DFT results

According to r2SCAN, β-Pb3V2O8 (remark: has imaginary modes) has a minimum phonon frequency (negative if imaginary) of -36 cm⁻¹, a phonon cutoff frequency of 916 cm⁻¹ and a highest LO phonon frequency at Γ of 916 cm⁻¹. According to r2SCAN+rVV10, C17H19ClO (P-1) has a zz component of the O electric-field-gradient tensor in its principal axis system of -17.5 ×10²¹ V/m², a ηQ(O) of 0.88, a magnitude of CQ(O) of 10.8 MHz, an O NQR frequency ν_NQR (highest line) of 2.93 MHz, a zz component of the Cl electric-field-gradient tensor in its principal axis system of 32.6 ×10²¹ V/m² and a ηQ(Cl) of 0.08. At the r2SCAN level, Y2NiAl7 (I41md) shows a DOS at the Fermi level of 0.23 per eV per atom. At the r2SCAN shifted to the HSE06 gap level, CuScSnSe3 (P21/m) shows a long-wavelength limit of the optical refractive index n∞ of 3.21, an electronic contribution to the dielectric constant of 10.3, an index of refraction n for 589 nm light of 3.90, a long-wavelength refractive-index anisotropy of 0.109, a birefringence Δn at 589 nm of 0.249 and a direct absorption onset at α = 1 μm⁻¹ of 2.01 eV. At the PBEsol level, MgBe2S3 (Cc) shows an E_f of -1.17 eV/atom. According to Boltzmann equation in r2SCAN+rVV10, HgBeTe2 (I-42d) has a coherence fraction κC/(κP + κC) at 300 K from r2SCAN BTE calculations of 5.22 %, a lattice thermal conductivity anisotropy ratio κ_max/κ_min at 300 K (BTE, r2SCAN) of 1.12, a κ_lat along the lowest-conductivity axis (T = 300 K, BTE, r²SCAN) of 1.57 W/(m·K), a r2SCAN BTE mode-averaged phonon linewidth normalized by frequency at 300 K of 2.41 % and a r2SCAN BTE lattice thermal conductivity at 300 K, averaged over x, y and z of 1.69 W/(m·K). At the HSE06 level, CoPtAl2 (P21) (-1.5% axial strain in the [100] direction) (remark: doubtful) shows an E_strain of 2.415 meV atom⁻¹ and a uniaxial stress σ (positive in tension) of -3.800 GPa. At the r2SCAN level, In3Ga2P2Sb3 (C2) shows an E_f of -0.29 eV/atom. At the r2SCAN level, Lu15ZrO24 (C2) shows a zz component of the Zr electric-field-gradient tensor in its principal axis system of -7.53 ×10²¹ V/m², a ηQ(Zr) of 0.34, a magnitude of CQ(Zr) of 32.1 MHz and a Zr NQR frequency ν_NQR (highest line) of 9.41 MHz. At the HSE12 level, Rb4Li2BiSb (Amm2) (+3% axial strain in the [001] direction) shows a lowest zone-center optical phonon frequency (negative if imaginary) of 42.41 cm⁻¹. At the BLYP level, Mn2IrO4 (Cmmm) shows a magnetic moment of 1.26 Bohr magnetons per atom. At the r2SCAN+rVV10 level, K6O2IBr (P4/mmm) shows a phonon cutoff frequency of 334 cm⁻¹, a highest LO phonon frequency at Γ of 330 cm⁻¹, a mean vibrational frequency of 130 cm⁻¹, a Debye temperature from the mean phonon frequency of 250 K, a largest phonon band gap of 24 cm⁻¹ and a zero-point energy of 24.2 meV atom⁻¹. At the r2SCAN + spin-orbit coupling level, holes in AgCd2InS4 (I-42m) (remark: The undoped crystal's own electrons and holes change the coefficient by 10 μV/K or more up to 10¹⁸ per cm³ at 900 K, and the second set's often at heavier doping and lower temperature too. Those values hang on the gap, and on giving electrons and holes the same relaxation time. r2SCAN usually makes a gap too narrow. HSE06 gives these bands a gap of 1.77 eV) shows a (S²σ/τ)_max at T = 300 K subject to abs(S) ≥ 100 μV/K of 14 ×10¹⁰ W/(m K² s). At the r2SCAN + spin-orbit coupling level, Ba3(BO3)As (P63/mmc) shows a relaxation-time-normalized electrical conductivity of the undoped crystal parallel to the a axis at 900 K of 7.9e-05 ×10¹⁸ per Ω m s and an intrinsic electrical conductivity in the c direction divided by the relaxation time at 900 K of 0.00047 ×10¹⁸ per Ω m s. According to PBEsol+DMFT, ScFeSi (P4/nmm) has a largest paramagnetic-state d-shell local moment at long times of 0.250 μ_B, a maximum equal-time d-shell moment of 1.659 μ_B and a quasiparticle mass enhancement factor m*/mb of 1.238. At the r2SCAN+U+rVV10 level, CrOBr (Pmmn) shows a MFA critical temperature Tc of 116 K, a TCW of 116 K and a magnon bandwidth of 36 meV. According to r2SCAN with HSE06 band edges, an O interstitial (O_i) in NaSn2(PO4)3 (R-3c) (remark: further charges may be stable) has a zero-phonon line (ZPL) for hole capture at q = -2 of 3.43 eV. At the WC level, the (100) surface plane of MgCdZn4O6 (C2/m) (slab thickness = 13.0 Å) shows an E_vac − E_VBM of 5.45 eV. At the r2SCAN+U+rVV10 level, Co2Sb2O5 (P41212) shows an E_f of -1.31 eV/atom. At the PBEsol level, Ag2GeSTe2 (P3m1) shows a lowest zone-center optical phonon frequency (negative if imaginary) of -27.94 cm⁻¹. At the LDA level, LaPd2Al (R-3m) shows an E_f of -0.86 eV/atom. According to r2SCAN, Y3Pd4Ga4 (Immm) has an average volume per atom of 18.9 Å³/atom. At the r2SCAN+rVV10 level, Rb2Cr2TiTe6 (C2/m) shows an absolute local spin moment on Cr including SOC of 3.16 μ_B, an absolute local spin moment on Ti including SOC of 0.25 μ_B and a total spin moment M_spin with spin–orbit coupling (SOC) of 6.10 μB per formula unit. According to r2SCAN, MoMnCo4 (F-43m) has a DOS at the Fermi level of 0.92 per eV per atom. According to r2SCAN, Y4PSe2S (P2/m) has a ħω_ph at 50% of cumulative ρ(77 K) of 15 meV. At the r2SCAN level, hexagonal Laves phase Mn2Co3Ge (P63/mmc) shows a magnetic moment of 2.14 Bohr magnetons per atom. At the evGW0@PBEsol level, Sc2InN3 (P-3m1) (-0.5% axial strain in the [0001] direction) shows a calculated minimum vertical band gap of 3.477 eV. At the r2SCAN level, NaLa2Pd3 (Cmcm) shows a bulk modulus B0 of 47 GPa. According to r2SCAN, Ca6Ag5Zn (Cmmm) has an average partial charge on calcium by Bader partitioning of 1.33 e, an average partial charge on silver by Bader partitioning of -1.35 e and an average partial charge on zinc by Bader partitioning of -1.24 e. According to r2SCAN+U, NiPtF6 (R-3) (at 600 K) has a lattice thermal conductivity along the a axis within a single 100 nm grain of 3.8 W/(m·K), a κL ∥ b (within one 100 nm grain) of 3.8 W/(m·K) and a phonon thermal conductivity in the c direction inside one 100 nm grain of 5.1 W/(m·K). According to r2SCAN+rVV10, Ba2Zr2SeS5 (Pmc21) has a hydrogenic donor ionization energy ED of 1.8 meV, an effective donor Bohr radius aD of 71.5 Å and an effective static dielectric constant seen by a point charge of 56.2. According to r2SCAN, Ti2W4CdBi2 (I4/mmm) has an E_f of -0.01 eV/atom.